Calculated properties

Q: What does r²SCAN+U and HSE06 give for CrF3 (chromium trifluoride) in No. 127?
A: The highest polar longitudinal frequency is 748 cm-1.